Calculations on triclinic KMg4Al9Si9O36 (P1) with DFT-r2SCAN yield a density of 2.57 g/cm3, an energy relative to the most stable decomposition products of 24 meV atom⁻¹ and an energy of cohesion of 6.24 eV per atom.
Calculations on V12Pt3As (Pmmm) with DFT-r2SCAN yield a density of 9.73 g/cm3.